First-principles data

tetragonal Pd6Pt2ZnCd3 [#107]; PET-OMat-S (machine-learned potential); unit cell volume: 390.6 Å³; number of atoms in the cell: 24; volume per atom: 16.28 Å³
tetragonal LiYO2; r2SCAN; unit cell volume: 204.3 Å³; number of formula units Z: 4
CoGeSi [F-43m]; PBEsol; unit cell volume (12 atoms): 161.7 Å³
monoclinic ScBN2 [#10]; r2SCAN; unit cell volume (Z = 3): 122.9 Å³
tetragonal RbAgSn [#139]; r2SCAN; unit cell volume: 400.1 Å³; number of formula units Z: 4
cubic Mg6TlGaN [#216]; optPBE-vdW; unit cell volume: 679.7 Å³; number of atoms in the cell: 36
Rb3CoRh2Se6 [C2/m]; r2SCAN; unit cell volume (Z = 2): 565.0 Å³
tetragonal Hf7Ru [#139]; PBEsol; unit cell volume: 318.6 Å³; number of formula units Z: 2
orthorhombic Sr2ZnAsBi [#36]; PET-OMat-S+D3(BJ) (machine-learned potential); unit cell volume (Z = 4): 602.5 Å³
Zr6Ni2N [C2/m]; r2SCAN; unit cell volume: 324.0 Å³; number of atoms in the cell: 18; volume per atom: 18.00 Å³
rhombohedral ZrTi2MoN4 [#160]; PBEsol; unit cell volume (hexagonal axes, Z = 3): 241.2 Å³; volume per atom: 10.05 Å³
cubic Ti3Zn [#221]; r2SCAN; unit cell volume: 64.17 Å³; number of formula units Z: 1
tetragonal SnSb3 [#139]; revTPSS; unit cell volume (8 atoms): 227.7 Å³
orthorhombic CoFe3PdNi3 [#44]; PBEsol; unit cell volume: 182.2 Å³; number of formula units Z: 2
ZrTiSi2O8 [I-4m2]; MACE-MPA-0+D3(BJ) (machine-learned potential); unit cell volume (24 atoms): 252.2 Å³
hexagonal silicon dioxide [#180]; r2SCAN; unit cell volume: 124.6 Å³; number of atoms in the cell: 9; volume per atom: 13.85 Å³